- Zr2Ni3Al5 [Cmc2_1]: r2SCAN mean atomic volume 15.1 Å³/atom
- ordered In0.125Ga0.875Sb [F-43m], hole-type charge carriers: r2SCAN + spin-orbit coupling (remark: The undoped crystal's own electrons and holes change the coefficient by 10 μV/K or more up to 10¹⁸ per cm³ at 300 K, up to 10¹⁹ at 600 K and up to 10¹⁹ at 900 K, and the second set's often at heavier doping and lower temperature too. Those values, of which some even have their sign reversed, hang on the gap, and on giving electrons and holes the same relaxation time. r2SCAN usually makes a gap too narrow. HSE06 gives these bands a gap of 0.42 eV) highest power factor normalised by the relaxation time at 300 K 4.4 ×10¹⁰ W/(m K² s), highest power factor normalised by the relaxation time at 600 K 16 ×10¹⁰ W/(m K² s), highest power factor normalised by the relaxation time at 900 K 31 ×10¹⁰ W/(m K² s)